DFT results

Within r2SCAN, the lanthanum gold aluminum silicide La2Au3Al4Si (P-4m2, tetragonal) is found to have a principal component of the electric field gradient at the lanthanum site of -5.85 ×10²¹ V/m², an asymmetry parameter of the electric field gradient at La of 0.96, an absolute value of eQV_zz/h at the lanthanum nucleus of 29.1 MHz, a maximum lanthanum nuclear quadrupole resonance (NQR) frequency of 5.63 MHz, a principal component of the electric field gradient at the silicon site of -4.53 ×10²¹ V/m² and an asymmetry parameter of the electric field gradient at Si of 0.00.
the sodium yttrium ruthenium oxide NaY2RuO6 (P21/c, monoclinic) was studied in r2SCAN, where its principal component of the electric field gradient at the ruthenium site equals 2.39 ×10²¹ V/m², its asymmetry parameter of the electric field gradient at Ru equals 0.99, its absolute value of eQV_zz/h at the ruthenium nucleus equals 26.6 MHz and its maximum ruthenium nuclear quadrupole resonance (NQR) frequency equals 7.03 MHz.
Cs2Ga2Sb2O7 (P-3m1, trigonal) was studied in r2SCAN, where its principal component of the electric field gradient at the cesium site equals 4.08 ×10²¹ V/m², its asymmetry parameter of the electric field gradient at Cs equals 0.00, its absolute value of eQV_zz/h at the cesium nucleus equals 0.338 MHz, its maximum cesium nuclear quadrupole resonance (NQR) frequency equals 0.072 MHz, its principal component of the electric field gradient at the gallium site equals -1.98 ×10²¹ V/m² and its asymmetry parameter of the electric field gradient at Ga equals 0.00.
Sc3Co2RuSn3 intermetallic (P-62m, hexagonal) was studied in r2SCAN, where its principal component of the electric field gradient at the scandium site equals -0.25 ×10²¹ V/m², its asymmetry parameter of the electric field gradient at Sc equals 0.03, its absolute value of eQV_zz/h at the scandium nucleus equals 1.35 MHz, its maximum scandium nuclear quadrupole resonance (NQR) frequency equals 0.290 MHz, its principal component of the electric field gradient at the cobalt site equals 6.07 ×10²¹ V/m² and its asymmetry parameter of the electric field gradient at Co equals 0.37.
Zr4VZn3 (P4/mmm) was studied in r2SCAN, where its principal component of the electric field gradient at the vanadium site equals 2.37 ×10²¹ V/m², its asymmetry parameter of the electric field gradient at V equals 0.00, its absolute value of eQV_zz/h at the vanadium nucleus equals 2.98 MHz and its maximum vanadium nuclear quadrupole resonance (NQR) frequency equals 0.638 MHz.
BaCu2In3 intermetallic (P6/mmm, hexagonal) was studied in r2SCAN, where its principal component of the electric field gradient at the barium site equals 6.96 ×10²¹ V/m², its asymmetry parameter of the electric field gradient at Ba equals 0.00, its absolute value of eQV_zz/h at the barium nucleus equals 39.7 MHz, its maximum barium nuclear quadrupole resonance (NQR) frequency equals 19.9 MHz, its principal component of the electric field gradient at the copper site equals -0.67 ×10²¹ V/m² and its asymmetry parameter of the electric field gradient at Cu equals 0.00.
CeMgCu2 (P63/mmc) was studied in r2SCAN, where its principal component of the electric field gradient at the magnesium site equals 2.32 ×10²¹ V/m², its absolute value of eQV_zz/h at the magnesium nucleus equals 11.2 MHz, its maximum magnesium nuclear quadrupole resonance (NQR) frequency equals 3.35 MHz and its principal component of the electric field gradient at the copper site equals 1.73 ×10²¹ V/m².
Within r2SCAN+U, the potassium sodium cobalt oxide KNa2CoO4 (I-42m, tetragonal) is found to have a principal component of the electric field gradient at the potassium site of 1.12 ×10²¹ V/m², an asymmetry parameter of the electric field gradient at K of 0.00, an absolute value of eQV_zz/h at the potassium nucleus of 1.64 MHz, a maximum potassium nuclear quadrupole resonance (NQR) frequency of 0.819 MHz, a principal component of the electric field gradient at the sodium site of 1.60 ×10²¹ V/m² and an asymmetry parameter of the electric field gradient at Na of 0.00.
scheelite-type NaIO4 (I41/a, tetragonal) was studied in r2SCAN, where its principal component of the electric field gradient at the sodium site equals -0.025 ×10²¹ V/m², its asymmetry parameter of the electric field gradient at Na equals 0.00, its absolute value of eQV_zz/h at the sodium nucleus equals 0.062 MHz, its maximum sodium nuclear quadrupole resonance (NQR) frequency equals 0.031 MHz, its principal component of the electric field gradient at the iodine site equals 1.54 ×10²¹ V/m² and its asymmetry parameter of the electric field gradient at I equals 0.00.
Y3Sc3CuTe2 (P-62m) was studied in r2SCAN, where its principal component of the electric field gradient at the yttrium site equals 5.34 ×10²¹ V/m², its asymmetry parameter of the electric field gradient at Y equals 0.93, its principal component of the electric field gradient at the scandium site equals -0.94 ×10²¹ V/m², its asymmetry parameter of the electric field gradient at Sc equals 0.51, its absolute value of eQV_zz/h at the scandium nucleus equals 4.99 MHz and its maximum scandium nuclear quadrupole resonance (NQR) frequency equals 1.04 MHz.
TaPdAl intermetallic (I4mm, tetragonal) was studied in r2SCAN, where its principal component of the electric field gradient at the tantalum site equals 9.99 ×10²¹ V/m², its asymmetry parameter of the electric field gradient at Ta equals 0.00, its absolute value of eQV_zz/h at the tantalum nucleus equals 766 MHz, its maximum tantalum nuclear quadrupole resonance (NQR) frequency equals 164 MHz, its principal component of the electric field gradient at the palladium site equals -0.26 ×10²¹ V/m² and its asymmetry parameter of the electric field gradient at Pd equals 0.00.
the lanthanum cobalt silicide LaCoSi3 (Cmmm, orthorhombic) was studied in r2SCAN, where its principal component of the electric field gradient at the lanthanum site equals 4.13 ×10²¹ V/m², its asymmetry parameter of the electric field gradient at La equals 0.78, its absolute value of eQV_zz/h at the lanthanum nucleus equals 20.6 MHz, its maximum lanthanum nuclear quadrupole resonance (NQR) frequency equals 4.12 MHz, its principal component of the electric field gradient at the cobalt site equals -4.70 ×10²¹ V/m² and its asymmetry parameter of the electric field gradient at Co equals 0.29.